Computed values

tetragonal Cd$_2$GeTe$_4$ (No. 121) / MACE-MPA-0 (machine-learned potential) (remark: without LO-TO splitting) / highest-frequency Γ mode without LO–TO splitting: 205 1/cm
CsMgBi (P4/nmm) / r2SCAN+rVV10 / cell volume per atom: 37.5 Å3/atom
BaLa2PtO5 (P4/mbm) / DFT-r2SCAN / ΔE$_f$: -2.90 eV atom⁻¹
tetragonal Ba$_4$Zr$_3$O$_{10}$ (No. 139), hole carriers / HSE06 + SOC / S at carrier concentration 1e+18 cm⁻³ and T = 900 K: 843 μV K⁻¹ / S at carrier concentration 1e+19 cm⁻³ and T = 900 K: 645 μV K⁻¹ / S at carrier concentration 1e+20 cm⁻³ and T = 900 K: 447 μV K⁻¹ / S at carrier concentration 1e+21 cm⁻³ and T = 900 K: 250 μV K⁻¹